| crystal | symmetry | method | remark | result |
|---|---|---|---|---|
| In2S2Te | Immm, #71 | optB88-vdW | - | unit cell volume (Z = 2) 284.2 Å³ |
| RbTe2Se | R3m, #160 | r2SCAN+rVV10 | - | unit cell volume (hexagonal axes) 422.2 Å³; number of atoms in the cell 12 |
| Ta2Ru2CN | Pm, #6 | r2SCAN meta-GGA | - | unit cell volume (6 atoms) 75.43 Å³; volume per atom 12.57 Å³ |
| HfZrTiSnS8 | P2/m, #10 | rev-vdW-DF2 | - | unit cell volume (Z = 1) 259.8 Å³ |
| FeRh2Ir | Cmmm, #65 | r2SCAN meta-GGA | - | unit cell volume (8 atoms) 108.6 Å³; volume per atom 13.58 Å³ |
| Ca2PtNi3 | R-3m, #166 | DFT-LDA | - | unit cell volume (hexagonal axes, Z = 3) 271.5 Å³ |
| Na2Zr3Cl8 | R3m | r2SCAN meta-GGA | - | unit cell volume (hexagonal axes) 922.2 Å³; number of formula units Z 3 |
| CaSrNb2O6 | P4/mmm, #123 | r2SCAN meta-GGA | - | unit cell volume 129.7 Å³; number of formula units Z 1 |
| ScZnIn | F-43m, #216 | r2SCAN meta-GGA | - | unit cell volume 255.2 Å³; number of atoms in the cell 12 |
| Ba3PuNb2O9 | P-3m1, #164 | r2SCAN+U | - | unit cell volume 227.6 Å³; number of atoms in the cell 15; volume per atom 15.17 Å³ |
| SrFe4O7 | P-31m, #162 | r2SCAN+U | - | unit cell volume 320.6 Å³; number of atoms in the cell 24 |
| WMoS3Se | P3m1 | GFN1-xTB (tight binding) | doubtful: it relaxed to a cell whose proportions differ from the given one's by over 8% | unit cell volume 106.4 Å³; number of formula units Z 1 |
| Na2PdI6 | Fm-3m, #225 | PET-OMat-S (machine-learned potential) | - | unit cell volume (36 atoms) 1378 Å³ |
| SrPbO3 | Pm-3m, #221 | DFT (PBEsol) | - | unit cell volume 75.82 Å³; number of atoms in the cell 5 |
| PtIrGeSi | Pmn2_1, #31 | DFT-LDA | - | unit cell volume (Z = 2) 119.3 Å³; volume per atom 14.91 Å³ |
| CsInSe2 | I4/mcm, #140 | r2SCAN+rVV10 | - | unit cell volume (16 atoms) 523.0 Å³ |
| PtNiTe4 | C2/m, #12 | optB88-vdW | - | unit cell volume 309.0 Å³; number of formula units Z 2 |
| Ti10Sn3Sb3 | P-62m | r2SCAN meta-GGA | - | unit cell volume 302.6 Å³; number of formula units Z 1 |
| MoPAs | C2/m, #12 | HSE06 hybrid DFT | - | unit cell volume (Z = 4) 183.9 Å³ |
| Ba2ScRuO6 | Fm-3m | HSE06 hybrid DFT | not the ground state | unit cell volume (Z = 4) 533.7 Å³ |
| MnCoTe | F-43m | DFT-LDA | - | unit cell volume 190.1 Å³; number of atoms in the cell 12 |
| BaMgSbH | P3m1, #156 | DFT (PBEsol) | - | unit cell volume 97.51 Å³; number of atoms in the cell 4 |
| YSc2AlN4 | C2, #5 | DFT (PBEsol) | - | unit cell volume 363.8 Å³; number of atoms in the cell 32; volume per atom 11.37 Å³ |
| Lu2AgCuSe4 | Pmn21 | r2SCAN+D4 | - | unit cell volume (Z = 2) 370.1 Å³ |
| CsFeNb2O7 | Pmc2_1, #26 | PBE+U | - | unit cell volume (Z = 2) 317.7 Å³; volume per atom 14.44 Å³ |
| HgTaHS2 | P-6m2, #187 | r2SCAN+rVV10 | - | unit cell volume (Z = 1) 89.20 Å³; volume per atom 17.84 Å³ |
| Co5NiCu10 | Amm2, #38 | r2SCAN meta-GGA | - | unit cell volume (Z = 2) 362.9 Å³ |
| Sc4RhCu3 | P4/mmm, #123 | r2SCAN meta-GGA | - | unit cell volume 134.9 Å³; number of atoms in the cell 8 |
| Heusler TiCo2Al | - | SOGGA | - | unit cell volume (16 atoms) 190.0 Å³ |
| Mg4AuCu2Ga | R-3m, #166 | SOGGA | - | unit cell volume (hexagonal axes, 24 atoms) 390.0 Å³ |
| La2CuSbS5 | Ima2, #46 | r2SCAN meta-GGA | - | unit cell volume (Z = 4) 779.8 Å³ |
| RuAg4 | R-3m | r2SCAN meta-GGA | - | unit cell volume (hexagonal axes) 247.3 Å³; number of atoms in the cell 15 |